Simulation summary

With r2SCAN+rVV10, we obtain for Dy<sub>2</sub>Ge<sub>6</sub>Se<sub>9</sub> [P-31m] a unit cell volume of 410.4 Å³, a number of formula units Z of 1 and a volume per atom of 24.14 Å³.